DFT results

spinel Al2HgSe4 | r2SCAN | average on-site force constant of Hg 77 N/m | average on-site force constant of Al 108 N/m | average on-site force constant of Se 128 N/m
1T-CrTe2 in P-3m1, 2D sheet, 2 layers | LDA | energy of cleavage 0.47 J/m²
Rb2ScPuTe4 in P2/m | r2SCAN+rVV10 | magnitude of the spin contribution to the plutonium magnetic moment in the presence of SOC 4.78 μB
B3 BeSe, -1% biaxial strain in the (111) plane | r2SCAN | orientationally averaged effective hole mass (harmonic average) 0.372 m_0 | strain energy 2.220 meV atom⁻¹ | average of the two in-plane principal stresses (tension taken as positive) -2.023 GPa
Zn3Mg2O5 in Imm2 | r2SCAN+D3(BJ)-ATM | orientationally averaged effective hole mass (harmonic average) 1.239 m_0
AmCsI6 in R-3m | r2SCAN+rVV10 | magnitude of the spin contribution to the americium magnetic moment in the presence of SOC 5.58 μB | magnitude of the spin contribution to the iodine magnetic moment in the presence of SOC 0.17 μB
Rh12Si5 in I4/m | r2SCAN | real part of the dielectric constant at a wavelength of 633 nm -7.2 | optical dielectric constant (imaginary part, 633 nm) 23
Zr2YGdSb2 in I4mm | r2SCAN+rVV10 | Zr 4d orbital occupancy per atom 3.2 | DOS-weighted average of E − E_F over occupied Zr 4d states -1.52 eV | Sb 5s orbital occupancy per atom 1.4 | DOS-weighted average of E − E_F over occupied Sb 5s states -10.06 eV | Sb 5p orbital occupancy per atom 3.7 | DOS-weighted average of E − E_F over occupied Sb 5p states -3.37 eV
PdTi6Se2 in P-62m | N12 | E_form -0.66 eV/atom
Pd3NiCo4 in R-3m | EAM (force field) | lowest zone-center optical phonon frequency (negative if imaginary) 87.79 cm-1
Cs2WBr4F2 in C2/m | r2SCAN+U+rVV10 | effective hole mass along a direction 5° from the a axis 4.6 m_0 | hole mass along the b-axis 12 m_0 | valence-band hole effective mass at an angle of 5° to the reciprocal axis c* 46 m_0
InAgBr5 in C2/c | r2SCAN+rVV10 | average Bader charge of Ag 0.67 e | average Bader charge of In 1.47 e | average Bader charge of Br -0.43 e
PuSr2KO5 in Immm | r2SCAN | convex hull distance ΔE_hull 44 meV atom⁻¹ | cohesive energy per atom 5.30 eV/atom | density 5.65 g/cm^3 | heat of formation with spin-orbit effects included -2.904 eV/atom
Nb6K4O17 in Pna2_1 | r2SCAN+D3 | E_form -2.81 eV/atom
MoNbN in P4/nmm | PBEsol | c-axis resistivity–mean free path product 46.37 10⁻¹⁶ Ω m² | polycrystalline Poisson's ratio ν (Hill average) 0.266 | longitudinal sound velocity v_l (polycrystalline) 7.671 km s⁻¹ | aggregate shear-wave velocity V_S 4.332 km s⁻¹ | Debye temperature from elastic wave velocities 623.6 K
Ni3Fe2Ca in P6/mmm, neutral vacancy on the Ni sublattice, 36-atom cell | PBEsol | density of states within about 0.4 eV of the Fermi energy 0.825 states/eV per atom | spin polarization near E_F -58.83 % | net μ_spin per cell 41.6 μB | largest local magnetic moment (spin contribution) 2.725 μB
Sc2PbS4 in Pnma | r2SCAN | E_form -1.76 eV/atom
Cr3NiMg2S8 in R-3m | r2SCAN | orbital-resolved DOS at E_F for Ni 3d (eV⁻¹ per Ni atom) 0.59 | orbital-resolved DOS at E_F for Cr 3d (eV⁻¹ per Cr atom) 0.039 | orbital-resolved DOS at E_F for S 3p (eV⁻¹ per S atom) 0.17
Ta2TiSi2 in P4/mbm | PBEsol | density of states within about 0.2 eV of the Fermi energy 0.289 states/eV per atom | Hill-averaged shear modulus G_H 136.2 GPa | Hill-averaged Young's modulus 334.5 GPa | c11 381.2 GPa | c12 103.0 GPa | c13 135.3 GPa
amorphous La60Al21Hf19 oxide | r2SCAN with HSE06's shift (remark: a learned potential made the glass) | calculated Tauc gap energy E_T 5.440 eV | refractive index at a wavelength of 633 nm 2.001
Ga2Co2SrB in P4/mmm | r2SCAN | maximum spin moment within an atomic sphere 0.72 μB | relative energy of the lowest-lying non-altermagnetic spin structure (lowest altermagnet taken as zero) -80 meV per magnetic atom
AlTb2 in Pnma | r2SCAN | unscreened Drude plasma frequency ħω_p 2.40 eV | smallest principal Drude plasma energy ħω_p 2.08 eV | lowest plasmon energy 12.91 eV | localized surface plasmon resonance quality factor −ε_1/ε_2 at 633 nm 0.00 | α_s (opaque sample) 44 % | T_vis of a 10 nm film 25 %
GaScO3 in R-3 | SCAN | calculated smallest direct gap 4.971 eV
MnFe6Si in Cmmm | r2SCAN | bulk modulus K 163 GPa